SnS (space group Pmn2_1) by HSE06+D3 -> cell volume V (Z = 2) 98.72 Å³
SnGe2 (space group C2/m) by DFT (PBEsol) -> cell volume V 318.6 Å³, number of atoms in the cell 12, volume per atom 26.55 Å³
K2AgF4 (space group Cmce) by DFT (PBE) -> cell volume V (28 atoms) 518.3 Å³
Cu24MgAl7S32 (space group Cm) by r2SCAN meta-GGA -> cell volume V (128 atoms) 2299 Å³
IrRu2NiGe2 (space group P-4m2) by DFT (PBE) -> cell volume V (6 atoms) 85.31 Å³
Ca2Cu2PAs (space group P-6m2) by r2SCAN meta-GGA -> cell volume V 114.9 Å³, number of atoms in the cell 6
Nb3Ti2Se7Te3 (space group P3m1) by rev-vdW-DF2 -> cell volume V 346.4 Å³, number of atoms in the cell 15, volume per atom 23.09 Å³
MoN (space group P6_3/mmc) by DFT (PBE) -> cell volume V (Z = 4) 80.56 Å³
RuZnGaAl (space group F-43m) by MACE-MPA-0 (machine-learned potential) -> cell volume V (Z = 4) 224.6 Å³, volume per atom 14.04 Å³
Ba2SrI6 (space group Immm) by r²SCAN+rVV10 -> cell volume V 814.1 Å³, number of atoms in the cell 18
BTe (space group P-3m1) by DFT-LDA -> cell volume V (Z = 2) 80.63 Å³
KCd2InSe4 (space group I-42m) by sX-LDA -> cell volume V (Z = 2) 480.6 Å³, volume per atom 30.04 Å³